Simulation summary

cubic BaZrO3(100) with a rutile RuO2(100) overlayer
functional: r²SCAN+rVV10
remark: this method failed a lab check: work of separation
work of separation W_sep: 1.35 J/m^2

Hf2Rh6C (111) in #225, 18.3 Å thick film
functional: DFT (r2SCAN)
average nearest-neighbour interatomic distance: 2.189 Å
film thickness (nucleus to nucleus): 16.00 Å
min. internuclear distance: 1.979 Å

CsNaMn2Br6 in #15
functional: r²SCAN+U+rVV10
cesium 5p occupation number per atom: 6.0
centre of gravity of the occupied Cs 5p states with respect to the top of the valence band: -6.45 eV
manganese 3d occupation number per atom: 5.2
centre of gravity of the occupied Mn 3d states with respect to the top of the valence band: -2.73 eV
bromine 4p occupation number per atom: 5.7
centre of gravity of the occupied Br 4p states with respect to the top of the valence band: -1.30 eV

In2Si2O7 in #12, O self-interstitial
functional: r²SCAN with HSE06 band edges
number of unpaired electrons (q = +1): 1
number of unpaired electrons (q = 0): 0.00
number of unpaired electrons (q = -2): 0.00

Sr2Au4AlSn3 in #115, La at the Sr position, 1 of 6 replaced
functional: DFT (r2SCAN)
remark: doubtful: it includes the strain energy of another functional's geometry
ΔE_sub: -0.6 eV

NdGdS3 in #63
functional: r²SCAN shifted to the HSE06 gap
refractive index n along [100] at λ = 589 nm: 2.84
refractive index along the b axis at 589 nm: 2.75
refractive index nc at 589 nm: 2.71

NiSi(100)/Si(111) contact with Se dopant atoms on interfacial Si sites, areal density 0.65 × 10¹⁴ cm⁻²
functional: DFT (r2SCAN)
remark: an idealized interface; this method failed its lab check
ΔΦBn (doped − undoped): 0.02 eV

La3Zn3Al2 in #63
functional: DFT (r2SCAN)
bare conduction-electron plasma energy Ep: 2.34 eV
smallest principal Drude plasma energy ħω_p: 2.19 eV
lowest plasmon frequency: 12.18 eV
plasmonic quality factor −ε1/ε2 at 633 nm: 0.12
solar absorptivity of the opaque material: 40 %
luminous transmittance of a 10 nm thick film: 20 %

Ti4Pd2Si3Ge in #38
functional: MACE-MPA-0 (machine-learned potential)
E_f: -0.7 eV atom⁻¹

SnBrI in Pnma, +0.5% biaxial strain in the (001) plane
functional: hybrid DFT (HSE06)
computed direct band gap: 3.071 eV

SrCaLa2Rh in #123
functional: SG4
E_f: -0.2 eV atom⁻¹

CoIn2 in #123
functional: DFT (r2SCAN)
ε″ (interband, 0.5 eV): 14
ε″ (interband, 0.75 eV): 12
ε″ (interband, 1 eV): 8.8
ε″ (interband, 1.25 eV): 21
ε″ (interband, 1.5 eV): 25
ε″ (interband, 2 eV): 21